Compound & Symmetry & System & Method & VBM depth below vacuum [eV] \\
\hline
BaAl2O4 (barium monoaluminate) & P212121, no. 19 & (001)-oriented surface, Al2O3-terminated, with Al2O3 beneath, from the bulk band edges & DFT (r2SCAN) & 7.0 \\
La3InO6 & Cmc21, no. 36 & (100)-oriented surface, terminated by a half-occupied layer of O, with La, a half-occupied layer of O and LaInO2 beneath, from the bulk band edges & hybrid DFT (HSE06) & 6.4 \\
Zr2Pd2GaBi & I-42d, no. 122 & (001)-oriented surface, terminated by 2 Pd, with Zr beneath, from the bulk band edges & hybrid DFT (HSE06) & 4.3 \\
Sr2Cu3O4Cl2 & I4/mmm, no. 139 & (103)-oriented surface, terminated by a half-occupied layer of Cu, with O2Cl beneath, from the bulk band edges & hybrid DFT (HSE06) & 5.4 \\